Crystal, Case, Theory, (PF/τ)_max (300 K) [×10¹⁰ W/(m K² s)], (PF/τ)_max (600 K) [×10¹⁰ W/(m K² s)], (PF/τ)_max (900 K) [×10¹⁰ W/(m K² s)]
triclinic tungsten(VI) oxide, valence-band holes, HSE06+SOC, 19, 48, 64